First-principles data

| compound | symmetry | functional | remark | total spin moment per formula unit [μB] |
|---|---|---|---|---|
| KSn2As2 | P63/mmc | r2SCAN | - | 0.00 |
| UHg2 | P6/mmm | r2SCAN | - | 0.00 |
| NbVO4 | Cmmm | PBE | other calculations of this phase find no net moment | 1.90 |
| AgCo2Sn | Pmm2 | LDA | another spin order may be lower | 1.86 |
| VSn2PtSe8 | P3m1 | MS-PBEl | another spin order may be lower | 1.31 |
| Mg2ZnN2 | R-3m | HSE06 | - | 0.00 |
| Cs3Ca2Mo2O8(AsO4) | C2/c | r2SCAN | - | 0.00 |
| FeAlF5 | Immm | PBE | - | 0.00 |
| Ca2Ir3Pt3B4 | P6/mmm | r2SCAN | - | 0.00 |
| LaRhZn | Pnma | r2SCAN | - | 0.00 |
| Nb3Re2N4 | P63/mmc | r2SCAN | - | 0.00 |
| Mn3ZnF8 | P2/m | PBE | another spin order may be lower | 15.0 |
| HfVO4 | Pc | AM05 | another spin order may be lower | 1.00 |
| Sr2MgSe3 | Cmc21 | r2SCAN+rVV10 | - | 0.00 |
| BaCuSb | P63/mmc | PBE | - | 0.00 |
| Pt2CuGe | I4/mmm | r2SCAN | - | 0.00 |
| LuPtAl | Pnma | r2SCAN | - | 0.00 |
| cubic perovskite RbCoF3 | - | vdW-DF-cx | in its own antiferromagnetic order | 0.00 |
| Cd3SeS2 | Cc | r2SCAN | - | 0.00 |
| Na2BaF4 | Pnma | r2SCAN | - | 0.00 |
| Zr2VSSe5 | P3m1 | rev-vdW-DF2 | another spin order may be lower | 1.11 |
| Ti3Co2PtGe3 | R32 | r2SCAN | another spin order may be lower | 2.42 |
| Ta14O17 | I4/mmm | r2SCAN | - | 0.00 |
| Cr2Ge2STe3 | R3m | HSE06 | another spin order may be lower | 8.02 |
| Ca2BeN2 | I4/mmm | r2SCAN | - | 0.00 |
| Ga3S3Br2Cl | P21 | PBE | - | 0.00 |
| KBeVSe3 | Cmcm | r2SCAN | - | 0.00 |
| SrAuOBr | R3m | PBE | - | 0.00 |
| Y2BeC2 | I4/mmm | r2SCAN+rVV10 | - | 0.00 |
| KCl9 | Cmmm | r2SCAN | - | 0.00 |
| Li2UO3 | C2/m | HSE06 | another spin order may be lower | 2.00 |
| SbS | P-3m1 | vdW-DF-cx | - | 0.00 |